DFT results

Q: What does DFT-r2SCAN give for silicon(100) with a Gd5Si3 overlayer, with interfacial Pt?
A: The interfacial energy γ is -0.25 J/m^2.